{"formula": "cubic TaFe₄Hg", "sg": "F-43m", "xc": "SOGGA11", "volume of the conventional unit cell [Å³]": 332.6, "number of formula units Z": 4}
{"formula": "monoclinic TaNi₃", "sg": "P2₁/m", "xc": "rev-vdW-DF2", "volume of the conventional unit cell (Z = 4) [Å³]": 194.6}
{"formula": "cubic iron mononitride", "sg": "F-43m", "xc": "r2SCAN", "volume of the conventional unit cell (8 atoms) [Å³]": 87.52}
{"formula": "LaMgCuSb2", "sg": "P3m1", "xc": "r2SCAN", "volume of the conventional unit cell (5 atoms) [Å³]": 135.1}
{"formula": "C15 LuFe2", "sg": "Fd-3m", "xc": "r2SCAN+D3", "volume of the conventional unit cell (Z = 8) [Å³]": 368.9, "volume per atom [Å³]": 15.37}
{"formula": "trigonal Ti₈Al₄C₃O", "sg": "P-3m1", "xc": "r2SCAN", "volume of the conventional unit cell [Å³]": 217.9, "number of atoms in the cell": 16, "volume per atom [Å³]": 13.62}
{"formula": "hexagonal aluminum monoselenide", "sg": "P6₃mc", "xc": "rVV10", "volume of the conventional unit cell [Å³]": 411.5, "number of atoms in the cell": 16, "volume per atom [Å³]": 25.72}
{"formula": "As2TeSe2", "sg": "R-3m", "xc": "vdW-DF-cx", "volume of the conventional unit cell (hexagonal axes, Z = 3) [Å³]": 358.6}